| Compound | Symmetry | Method | Result |
|---|---|---|---|
| Cs2Mg2Zn6AsP5 | Fmm2 | SevenNet-l3i5 (machine-learned potential) | unit cell volume 1494 Å³; number of formula units Z 4; volume per atom 23.35 Å³ |
| NiZnAl2 | Pnma | DFT (r2SCAN) | unit-cell volume (16 atoms) 227.0 Å³ |
| LaPdIn2Si | Imm2 | DFT (r2SCAN) | unit-cell volume (Z = 2) 222.1 Å³ |
| LuAl3 | P63/mmc | DFT (r2SCAN) | cell volume 147.0 Å³; number of atoms in the cell 8; volume per atom 18.37 Å³ |
| Ag4Ti2S2Te3Se | P1 | DFT (PBEsol) | cell volume (12 atoms) 293.8 Å³; volume per atom 24.48 Å³ |
| CaMgTi2O6 | Pmn21 | MACE-MPA-0 (machine-learned potential) | unit cell volume (Z = 2) 217.0 Å³ |
| Zr12Au4C9Bi6 | P-3 | DFT (r2SCAN) | volume of the unit cell 1148 Å³; number of atoms in the cell 62; volume per atom 18.52 Å³ |
| RbNpGeO5 | C2/c | DFT (r2SCAN) | conventional cell volume 521.6 Å³; number of atoms in the cell 32; volume per atom 16.30 Å³ |
| Ta3NbW2Ag2 | Pmm2 | hybrid DFT (HSE06) | cell volume 138.7 Å³; number of formula units Z 1 |
| chalcopyrite ZnSiN2 | - | MS0 | unit cell volume 164.1 Å³; number of formula units Z 4; volume per atom 10.25 Å³ |
| AlSe | P63/mmc | HSE06+D3 | volume of the conventional unit cell 191.0 Å³; number of atoms in the cell 8 |
| HoNiP | P63/mmc | DFT (r2SCAN) | unit cell volume (Z = 4) 197.9 Å³; volume per atom 16.49 Å³ |